According to HISS, NbCu₇ [Fm3̄m, No. 225] (remark: doubtful) has a unit cell volume (Z = 4) of 421.0 Å³.

According to r2SCAN+U, Sr₂NpMoO₆ [P2₁/c, No. 14] has a volume of the conventional unit cell of 285.8 Å³, a number of formula units Z of 2 and a volume per atom of 14.29 Å³.

According to DFT-PBEsol, HgZn₃S₂Te₂ [R3m, No. 160] has a cell volume (hexagonal axes) of 595.5 Å³ and a number of formula units Z of 3.

According to PET-OMAD-S (machine-learned potential), VPd₂ [Immm, No. 71] has a unit cell volume of 83.05 Å³ and a number of formula units Z of 2.